Computed values

Formula	Space group	Theory	Real part of the dielectric function at 633 nm	ε″(633 nm)
Ir1 Pt1 Rh2	R-3m	r²SCAN	-32	32